{"formula": "Nb2FeMg2O8", "sg": "C2/c", "xc": "r²SCAN+U", "unit cell volume (Z = 4) [Å³]": 584.0}
{"formula": "Ti2PtNiAl2", "sg": "P-6m2", "xc": "OFR2", "unit-cell volume (6 atoms) [Å³]": 86.41}
{"formula": "CoMnTaSc", "sg": "P4mm", "xc": "r²SCAN", "volume of the conventional unit cell (Z = 1) [Å³]": 58.41}
{"formula": "TiSF2", "sg": "P4/mmm", "xc": "r²SCAN", "volume of the unit cell [Å³]": 69.96, "number of formula units Z": 1, "volume per atom [Å³]": 17.49}
{"formula": "SiAs2O7", "sg": "P63/m", "xc": "r²SCAN", "cell volume V [Å³]": 257.6, "number of atoms in the cell": 20, "volume per atom [Å³]": 12.88}
{"formula": "Ba3Zr2O7", "sg": "I4/mmm", "xc": "GGA-PBEsol", "volume of the conventional unit cell [Å³]": 378.4, "number of atoms in the cell": 24, "volume per atom [Å³]": 15.77}
{"formula": "Ga6N4PAs", "sg": "P3m1", "xc": "N12", "unit cell volume (12 atoms) [Å³]": 169.6}
{"formula": "stibnite antimony trisulfide", "sg": "Pnma", "xc": "SevenNet-0+D3(BJ) (machine-learned potential)", "conventional cell volume (Z = 4) [Å³]": 454.9}